Computed values

MgCr2O4 (space group Cmcm), (131) surface, ending in half a plane of O over half a plane of MgO, half a plane of Cr2O, half a plane of MgO, half a plane of O and O by r2SCAN+U -> surface energy 1.68 J/m²
I4/mmm MoSi<sub>2</sub>(101)/C2/m SrBi<sub>2</sub>O<sub>4</sub>(100) interface by r2SCAN+rVV10 (remark: this method failed a lab check: work of separation) -> work of separation 0.61 J/m²
ordered Ga<sub>0.75</sub>Al<sub>0.25</sub> (space group No. 8) by r²SCAN -> bulk modulus 66 GPa
ZnAg<sub>14</sub>Ge (space group No. 38) by r²SCAN -> field gradient Vzz (Zn) 1.28 ×10²¹ V/m², field gradient's asymmetry (Zn) 0.24, quadrupole coupling size (Zn) 3.77 MHz, highest NQR line (Zn) 1.12 MHz
NaSrRhF6 (space group No. 149) by PET-MAD-S 1.6 (machine-learned potential) -> elastic constant C44 36.59 GPa, Poisson's ratio (Hill average) 0.344, longitudinal speed of sound in a polycrystal 4.579 km/s, transverse speed of sound in a polycrystal 2.232 km/s, elastic Debye temperature 302.1 K
strontium metatantalate (space group No. 12), at T = 600 K by r²SCAN -> lattice thermal conductivity (a) 3.1 W/(m K), lattice thermal conductivity (b) 5.3 W/(m K), lattice thermal conductivity (c) 2.2 W/(m K)
Fd-3m C(100)/Pbca HfO<sub>2</sub>(010) interface, lattice match 2 by r2SCAN+rVV10 -> work of separation 3.46 J/m², shortest distance across 1.46 Å, interface dipole 1.79 eV
PtTiS<sub>2</sub>Se<sub>2</sub> (space group No. 164) by BEEF-vdW (remark: doubtful: the gap is so narrow that the bands may be crossed or inverted) -> theoretical band gap 0.03 eV
CuAg4 (space group I4/mmm) by r²SCAN (remark: metallic, and in good metals electrons carry most of the heat) -> bulk over shear modulus 3.40, longitudinal sound speed 3.90 km/s, transverse sound speed 1.79 km/s, mean sound speed 2.02 km/s, Debye temperature 238 K, minimum lattice thermal conductivity 0.65 W/(m K)
PaYCa<sub>2</sub>Sb<sub>4</sub> (space group No. 10) by HSE06 -> theoretical band gap 0.41 eV
Cs2MnTiSe4 (space group Fddd), at 300 K by r2SCAN+rVV10 -> median speed (heat carriers along the worst direction) 0.86 km/s, median lifetime (heat carriers along the worst direction) 6.7 ps
BeGeP<sub>2</sub> (space group No. 122), interstitial hydrogen atom (H<sub>i</sub>) by r2SCAN with HSE06 band edges -> emission width at 300 K (hole capture at charge -1) 0.38 eV
Pm-3m LaPd<sub>3</sub>(110)/F-43m NbRuSb(110) interface by r2SCAN+rVV10 -> shortest distance across 2.64 Å, interface dipole -0.09 eV
ordered Hf<sub>0.5</sub>Zr<sub>0.5</sub>O<sub>2</sub> (space group No. 7), scandium–silicon complex (Sc<sub>Hf</sub>–Si<sub>Hf</sub>), ordered alloy by r²SCAN (remark: some electrons of Sc_Hf–Si_Hf(-2) may be the host's own) -> binding energy (positive if they attract) (Sc_Hf(-1) + Si_Hf(-1) → Sc_Hf–Si_Hf(-2)) 0.05 eV
AlMo4N5 (space group P21212) by r²SCAN -> magnetic moment 0.00 μB per atom
Sc4N2S3 (space group C2/m) by r²SCAN -> electron mass (along b) 0.53 m_e, electron mass (at 7° from a) 2.2 m_e, electron mass (at 7° from the normal to the ab plane) 15 m_e
Al<sub>5</sub>Zr (space group No. 65) by r²SCAN -> interband ε2 (0.5 eV) 77, interband ε2 (0.75 eV) 59, interband ε2 (1 eV) 44, interband ε2 (1.25 eV) 43, interband ε2 (1.5 eV) 38, interband ε2 (2 eV) 28
Al<sub>2</sub>Pt<sub>2</sub>Sr (space group No. 129) by r²SCAN -> unscreened plasma energy of free electrons 4.93 eV, least unscreened plasma energy over polarisations 3.54 eV, lowest plasmon 12.06 eV, plasmonic quality −ε1/ε2 at 633 nm 0.84, sunlight absorbed by an opaque piece 31 %, daylight through a 10 nm film 34 %
In<sub>5</sub>Y<sub>4</sub>Sr (space group No. 123) by r²SCAN -> states at the Fermi level 0.56 per eV per atom
TaAgLi<sub>2</sub>Se<sub>2</sub>S<sub>2</sub> (space group No. 42) by r²SCAN -> hole mass (harmonic mean over directions) 1.139 m_e
TaGaBa<sub>4</sub>O<sub>8</sub> (space group No. 65) by PBEsol -> formation energy -2.85 eV per atom
BiYO<sub>3</sub> (space group No. 62), vacant oxygen site (Va<sub>O</sub>), Wyckoff position 8d at (0.18, 0.57, 0.66) by DD-RSH-CAM (remark: further charges may be stable) -> transition level above valence band (+2/0) 2.53 eV, transition level below conduction band (+2/0) 2.00 eV
TiZrGe<sub>2</sub>O<sub>8</sub> (space group No. 82) by PBEsol+DMFT -> largest lasting moment of a d shell in the paramagnet 0.022 μB, largest instantaneous moment of a d shell 1.148 μB
C15 Ru<sub>2</sub>La by PBEsol (remark: without LO-TO splitting) -> highest zone-center phonon 237 cm⁻¹